First-principles data

- monoclinic Rb2PuI4Br2 (C2/m): r²SCAN+rVV10 VB1–VB2 splitting in the spin channel of the VBM 0.05 eV
- orthorhombic BiMgO3 (Pnma): r²SCAN with spin–orbit coupling (remark: The undoped crystal's own electrons and holes change the coefficient by 10 μV/K or more up to 10²¹ per cm³ at 300 K, up to 10²¹ at 600 K and up to 10²¹ at 900 K, and the second set's often at heavier doping and lower temperature too. Those values hang on the overlap, and on giving electrons and holes the same relaxation time. r2SCAN can close a real gap. HSE06 gives these bands no gap) 300 K thermoelectric power (TEP) without doping 1 μV K⁻¹, 600 K thermoelectric power (TEP) without doping 0 μV K⁻¹, 900 K thermoelectric power (TEP) without doping 1 μV K⁻¹
- orthorhombic Pb15TiO17 (Pmm2): r²SCAN+rVV10 heat of formation -1.47 eV/atom
- trigonal PoSe2 (P-3m1): Slack's formula on r²SCAN+D3's elastic constants κ_lat at 300 K from Slack's equation 3.6 W m-1 K-1
- tetragonal Rb2NaHoF6 (I4/m), fluorine vacancy, Wyck. 4e, frac. coords [0, 0, 0.26]: DD-RSH-CAM (remark: 4f levels left out) ε(0/+) − Ev 10.28 eV, Ec − ε(0/+) 2.93 eV, ε(-/0) − Ev 11.68 eV, Ec − ε(-/0) 1.53 eV
- cubic Fe2VAl (Fm-3m): DFT-r2SCAN total magnetic moment per atom 0.00 Bohr magnetons per atom
- (0001) rhombohedral Sm2Co2Cl surface (R-3m): RPBE Ead of N using RPBE -1.21 eV
- tetragonal Pt9In2Sn (P4/mmm): DFT-r2SCAN Re εr at 633 nm wavelength 2.6, optical dielectric constant (imaginary part, 633 nm) 43